Simulation summary

## CaCd2P2 [P-3m1]
r2SCAN meta-GGA results
one-dimensional rms displacement of Ca atoms at 0 K: 0.054 Å
one-dimensional rms displacement of Cd atoms at 0 K: 0.043 Å
one-dimensional rms displacement of P atoms at 0 K: 0.051 Å

## CuV3O8 [P-1]
r2SCAN meta-GGA results
one-dimensional rms displacement of Cu atoms at 0 K: 0.044 Å
one-dimensional rms displacement of V atoms at 0 K: 0.039 Å
one-dimensional rms displacement of O atoms at 0 K: 0.060 Å

## Rb3Mn2Cl7 [I4/mmm]
r²SCAN+U+rVV10 results
one-dimensional rms displacement of Rb atoms at 0 K: 0.058 Å
one-dimensional rms displacement of Mn atoms at 0 K: 0.049 Å
one-dimensional rms displacement of Cl atoms at 0 K: 0.067 Å

## La3Sb5O12 [I-43m]
r2SCAN meta-GGA results
one-dimensional rms displacement of La atoms at 0 K: 0.035 Å
one-dimensional rms displacement of Sb atoms at 0 K: 0.036 Å
one-dimensional rms displacement of O atoms at 0 K: 0.061 Å